Calculated properties

We ran r²SCAN on triclinic W₈NbMo [P-1] ((001) plane strained biaxially by -3%) and found that its average DOS within approximately ±0.2 eV of the Fermi level is 0.412 states/eV per atom, its E_strained − E_unstrained is 48.81 meV per atom and its half-trace of the in-plane stress tensor (compression negative) is -17.15 GPa.
When Au4Ag2Cd3 [C2/m] (-2.4% biaxial strain in the (010) plane, other dimensions held) is calculated with HLE17, the average DOS within approximately ±0.2 eV of the Fermi level is 0.276 states/eV per atom.
When the (10-10) surface of ScHf2N3 [P-3m1] (13.7 Å film) is calculated with optB86b-vdW, the average DOS within approximately ±0.2 eV of the Fermi level is 0.310 states/eV per atom.
We ran PBEsol on tetragonal MoCo₂Pt(100) [I-4m2] (7.3 Å slab) and found that its average DOS within approximately ±0.2 eV of the Fermi level is 1.268 states/eV per atom, its spin polarization around the Fermi energy is -29.12 % and its max. atomic spin moment ms is 1.179 μ_B.
When tetragonal TiAlC₂ [P4/mmm] (lattice parameters set to HfAlC₂ values) is calculated with LDA, the average DOS within approximately ±0.2 eV of the Fermi level is 0.553 states/eV per atom and the average vF is 4.176 10⁵ m/s.
When cubic VRu₂Zn [Fm-3m] (P = 10 GPa) is calculated with SCAN+rVV10, the average DOS within approximately ±0.2 eV of the Fermi level is 0.764 states/eV per atom and the average vF is 3.609 10⁵ m/s.
When cubic MgHfNi₄ [F-43m] is calculated with OFR2, the average DOS within approximately ±0.2 eV of the Fermi level is 0.690 states/eV per atom.
We ran LDA on orthorhombic HfPt₂Cu(100) [Pmmn] (9.1 Å slab) and found that its average DOS within approximately ±0.2 eV of the Fermi level is 0.373 states/eV per atom.